Computed values

C6H7IO3 (space group P1) | DFT-LDA (remark: doubtful) | hole effective mass (harmonic mean over directions): 6.329 m_e
C<sub>10</sub>H<sub>8</sub>N<sub>2</sub>S<sub>2</sub> (space group P2<sub>1</sub>/c), at 1.5 GPa | rVV10 | hole effective mass (harmonic mean over directions): 1.100 m_e
GaSc<sub>2</sub>Al<sub>3</sub>N<sub>6</sub> (space group P3m1) | TASK | hole effective mass (harmonic mean over directions): 0.787 m_e
CH<sub>4</sub> (space group I-43m) | rVV10 (remark: doubtful) | hole effective mass (harmonic mean over directions): 1.925 m_e
BaClI (space group C2/m) | vdW-DF2 | hole effective mass (harmonic mean over directions): 1.924 m_e
Bi<sub>12</sub>SnO<sub>20</sub> (space group I23) | GGA-PBEsol | hole effective mass (harmonic mean over directions): 0.834 m_e | G<sub>VRH</sub>: 33.89 GPa | E<sub>Hill</sub>: 85.06 GPa | c<sub>11</sub>: 122.5 GPa | c<sub>12</sub>: 25.58 GPa
AgZn<sub>3</sub>InTe<sub>5</sub> (space group P1) | TASK | hole effective mass (harmonic mean over directions): 0.332 m_e
Cs<sub>3</sub>RbCa<sub>2</sub>H<sub>8</sub> (space group Amm2) | r²SCAN | hole effective mass (harmonic mean over directions): 1.247 m_e | ΔE<sub>mix</sub> vs. I4/mmm Cs<sub>2</sub>CaH<sub>4</sub> and I4/mmm Rb<sub>2</sub>CaH<sub>4</sub>: 2.682 meV atom⁻¹
C<sub>22</sub>H<sub>12</sub>N<sub>2</sub>O<sub>2</sub>S (space group P-1), at 1.5 GPa | PBEsol+D3(BJ) (remark: doubtful) | hole effective mass (harmonic mean over directions): 5.432 m_e
CaCdHf<sub>2</sub>O<sub>6</sub> (space group Imm2) | GGA-PBEsol (remark: doubtful) | hole effective mass (harmonic mean over directions): 0.956 m_e
MgCd2Zn2O5 (space group P1), -3% biaxial strain in the (001) plane, other dimensions held | r²SCAN (remark: doubtful) | hole effective mass (harmonic mean over directions): 0.654 m_e
As<sub>2</sub>SeO<sub>6</sub> (space group Ccce) | r²SCAN (remark: doubtful: it relaxed to a cell whose proportions differ from the given one's by over 8%) | hole effective mass (harmonic mean over directions): 0.540 m_e | median optical excitation energy: 5.223 eV
WMo<sub>2</sub>Se<sub>6</sub> (space group P-6m2), +3% biaxial strain in the (0001) plane, other dimensions held | GFN1-xTB (tight binding) (remark: doubtful: it relaxed to a cell whose proportions differ from the given one's by over 8%) | hole effective mass (harmonic mean over directions): 0.670 m_e | strain energy: 18.05 meV atom⁻¹ | avg. in-plane stress (+ = tension): 4.534 GPa
MgGeN<sub>2</sub> (space group I-42d) | GGA-PBEsol | hole effective mass (harmonic mean over directions): 0.535 m_e | G<sub>VRH</sub>: 79.40 GPa | E<sub>Hill</sub>: 203.9 GPa | c<sub>11</sub>: 246.6 GPa | c<sub>12</sub>: 101.8 GPa
C<sub>4</sub>H<sub>20</sub>B<sub>4</sub>Cl<sub>2</sub>P<sub>2</sub>O<sub>6</sub> (space group P-1) | r2SCAN+D3(BJ) (remark: doubtful) | hole effective mass (harmonic mean over directions): 4.053 m_e
Al3P2As (space group I-4m2) | GGA-PBEsol | hole effective mass (harmonic mean over directions): 0.303 m_e | G<sub>VRH</sub>: 43.80 GPa | E<sub>Hill</sub>: 111.5 GPa | c<sub>11</sub>: 149.4 GPa | c<sub>12</sub>: 34.81 GPa
YAlF6 (space group Fm-3m) | r2SCAN+rVV10 (remark: doubtful) | hole effective mass (harmonic mean over directions): 3.834 m_e
BaPb2Te3 (space group P-3m1) | DFT-LDA | hole effective mass (harmonic mean over directions): 0.232 m_e | G<sub>VRH</sub>: 23.17 GPa | E<sub>Hill</sub>: 59.14 GPa | c<sub>11</sub>: 72.76 GPa | c<sub>12</sub>: 21.06 GPa
BaSrInGaO<sub>5</sub> (space group Cm) | r²SCAN (remark: doubtful) | hole effective mass (harmonic mean over directions): 0.721 m_e
Li2ThAs2 (space group P-3m1) | r2SCAN+SOC | hole effective mass (harmonic mean over directions): 0.434 m_e
Ga<sub>2</sub>InAs<sub>3</sub> (space group Cmc2<sub>1</sub>) | r²SCAN | hole effective mass (harmonic mean over directions): 0.093 m_e
Ba<sub>2</sub>GaO<sub>3</sub>Br (space group P4/nmm) | GAM | hole effective mass (harmonic mean over directions): 1.778 m_e
K<sub>2</sub>HfH<sub>6</sub> (space group P-62m) | optB86b-vdW | hole effective mass (harmonic mean over directions): 2.580 m_e
C<sub>2</sub>H<sub>6</sub>N<sub>10</sub>O<sub>2</sub> (space group P-1) | DFT-LDA (remark: doubtful) | hole effective mass (harmonic mean over directions): 5.961 m_e
SrCaSc<sub>4</sub>O<sub>8</sub> (space group F-43m) | GGA-PBEsol | hole effective mass (harmonic mean over directions): 1.540 m_e | G<sub>VRH</sub>: 44.50 GPa | E<sub>Hill</sub>: 120.7 GPa | largest normal-mode wavenumber at the simulation cell's Brillouin-zone center: 635.6 cm-1 | ΔE<sub>mix</sub> vs. Fd-3m CaSc<sub>2</sub>O<sub>4</sub> and Fd-3m SrSc<sub>2</sub>O<sub>4</sub>: 3.217 meV atom⁻¹ | Poisson's ratio (Hill): 0.356
Ag<sub>2</sub>PAsO<sub>6</sub> (space group P-1) | r²SCAN (remark: doubtful) | hole effective mass (harmonic mean over directions): 2.170 m_e
Ag<sub>3</sub>SnF<sub>7</sub> (space group Cm) | DFT-LDA (remark: doubtful) | hole effective mass (harmonic mean over directions): 6.055 m_e
YAlAs<sub>2</sub> (space group P3m1) | GGA-PBEsol | hole effective mass (harmonic mean over directions): 1.198 m_e
SrZrWO<sub>6</sub> (space group P312) | r²SCAN (remark: doubtful) | hole effective mass (harmonic mean over directions): 3.233 m_e
BeCdHgSe<sub>3</sub> (space group P3m1), -1% biaxial strain in the (0001) plane | GLLB-SC | hole effective mass (harmonic mean over directions): 0.232 m_e
Cd<sub>2</sub>Ge<sub>3</sub>O<sub>8</sub> (space group C2/m) | OFR2 (remark: doubtful) | hole effective mass (harmonic mean over directions): 1.885 m_e
Co4Sb4TeSe3 (space group R3) | optB88-vdW+U | hole effective mass (harmonic mean over directions): 0.290 m_e